Computed values

[DFT-r2SCAN] Al4CdSb4S (space group #160): unit cell volume (hexagonal axes) = 859.5 Å³, number of formula units Z = 3, volume per atom = 28.65 Å³
[r²SCAN+rVV10] tungsten molybdenum sulfide (W2Mo3S10) (space group #8): unit cell volume = 542.0 Å³, number of formula units Z = 2
[optB88-vdW] B2 TlCl: unit cell volume (2 atoms) = 56.66 Å³, volume per atom = 28.33 Å³
[r²SCAN+rVV10] LiSc2AuSn2 intermetallic (space group #115): unit cell volume (6 atoms) = 130.1 Å³
[DFT (LDA)] magnesium silver indium selenide (MgAgInSe3) (space group #8): unit cell volume = 317.6 Å³, number of atoms in the cell = 12
[DFT-r2SCAN] weberite-type NbPr3O7: unit cell volume (44 atoms) = 644.6 Å³
[PET-OMAD-S (machine-learned potential)] GeC2Si7 (space group Cm): unit cell volume = 314.5 Å³, number of formula units Z = 2, volume per atom = 15.72 Å³
[DFT-r2SCAN] europium thorium fluoride (EuThF6) (space group #187): unit cell volume = 109.8 Å³, number of formula units Z = 1